DFT results

Formula	Symmetry	Method	vib. entropy (50 K) [J/(mol K)]	vib. entropy (100 K) [J/(mol K)]	vib. entropy (200 K) [J/(mol K)]	vib. entropy (298 K) [J/(mol K)]	vib. entropy (600 K) [J/(mol K)]	vib. entropy (1000 K) [J/(mol K)]
CuMnVO4	Cmcm	r²SCAN+U	18.2	51.1	114.8	165.2	270.9	356.3